DFT-r2SCAN gives CaMg2AsP (P3m1) (at 300 K) a lattice thermal conductivity along the a axis of 6.5 W/(m K), a lattice thermal conductivity along the b axis of 6.5 W/(m K) and a κ_ph ∥ c of 4.7 W/(m K). DFT-r2SCAN gives Mg2GeS4 (I-42m) (at 600 K) a κ_L of 3.1 W/(m K), a lattice thermal conductivity without isotope scattering of 3.2 W/(m K), a lattice thermal conductivity at a crystallite size of 100 nm of 2.4 W/(m K), a lattice thermal diffusivity of 1.9 mm²/s, a volumetric heat capacity at constant volume of 1.66 MJ/(m³ K) and an anharmonic phonon linewidth as a percentage of phonon frequency (weighted by heat capacity) of 3.0. DFT-r2SCAN predicts that orthorhombic palladium(II) selenite (PdSeO3) (Pnma) (temp. 600 K) has a lattice thermal conductivity along the a axis of 2.5 W/(m K), a lattice thermal conductivity along the b axis of 5.4 W/(m K) and a κ_ph ∥ c of 1.5 W/(m K). DFT-r2SCAN predicts that MgTeO4 (P2/c) (at 300 K) has a lattice thermal conductivity along the a axis of 12 W/(m K), a lattice thermal conductivity along the b axis of 10 W/(m K) and a κ_ph ∥ c of 16 W/(m K). DFT-r2SCAN gives tetragonal Gd2VO4(AsO4) (I-4m2) (temp. 300 K) a lattice thermal conductivity along the a axis of 7.8 W/(m K), a lattice thermal conductivity along the b axis of 7.8 W/(m K) and a κ_ph ∥ c of 9.5 W/(m K). DFT-r2SCAN predicts that NbGe2 (P6222) (at 600 K) (remark: metallic, and in good metals electrons carry most of the heat; by r2SCAN, their part is 13 W/(m K) at 300 K; the lattice part leaves out scattering by electrons, so may be too high) has a κ_L of 4.9 W/(m K), a lattice thermal conductivity without isotope scattering of 5.1 W/(m K), a lattice thermal conductivity at a crystallite size of 100 nm of 3.7 W/(m K), a lattice thermal diffusivity of 1.9 mm²/s, a volumetric heat capacity at constant volume of 2.52 MJ/(m³ K) and an anharmonic phonon linewidth as a percentage of phonon frequency (weighted by heat capacity) of 0.96. DFT-r2SCAN gives rhombohedral caesium iodate (CsIO3) (R3m) (temp. 300 K) a lattice thermal conductivity along the a axis of 1.1 W/(m K), a lattice thermal conductivity along the b axis of 1.1 W/(m K) and a κ_ph ∥ c of 1.0 W/(m K). DFT-r2SCAN gives monoclinic SrB2S4 (P2_1/c) (temp. 300 K) a lattice thermal conductivity along the a axis of 1.8 W/(m K), a lattice thermal conductivity along the b axis of 2.1 W/(m K) and a κ_ph ∥ c of 2.9 W/(m K). r2SCAN+U gives orthorhombic thulium chromite (temp. 600 K) a κ_L of 4.0 W/(m K), a lattice thermal conductivity without isotope scattering of 4.0 W/(m K), a lattice thermal conductivity at a crystallite size of 100 nm of 2.9 W/(m K), a lattice thermal diffusivity of 1.1 mm²/s, a volumetric heat capacity at constant volume of 3.60 MJ/(m³ K) and an anharmonic phonon linewidth as a percentage of phonon frequency (weighted by heat capacity) of 3.3. DFT-r2SCAN predicts that ordered Hf0.5Zr0.5O2 (P-1) (temp. 600 K) has a κ_L of 5.0 W/(m K), a lattice thermal conductivity without isotope scattering of 5.0 W/(m K), a lattice thermal conductivity at a crystallite size of 100 nm of 4.1 W/(m K), a lattice thermal diffusivity of 1.5 mm²/s, a volumetric heat capacity at constant volume of 3.28 MJ/(m³ K) and an anharmonic phonon linewidth as a percentage of phonon frequency (weighted by heat capacity) of 3.4. DFT-r2SCAN predicts that triclinic copper magnesium oxide (Cu2Mg7O9) (P-1) (temp. 600 K) has a κ_L of 5.9 W/(m K), a lattice thermal conductivity without isotope scattering of 5.9 W/(m K), a lattice thermal conductivity at a crystallite size of 100 nm of 4.8 W/(m K), a lattice thermal diffusivity of 1.4 mm²/s, a volumetric heat capacity at constant volume of 4.11 MJ/(m³ K) and an anharmonic phonon linewidth as a percentage of phonon frequency (weighted by heat capacity) of 3.5. DFT-r2SCAN predicts that monoclinic strontium ytterbium tantalum oxide (Sr2YbTaO6) (P2_1/c) (temp. 300 K) has a lattice thermal conductivity along the a axis of 3.5 W/(m K), a lattice thermal conductivity along the b axis of 3.6 W/(m K) and a κ_ph ∥ c of 3.6 W/(m K).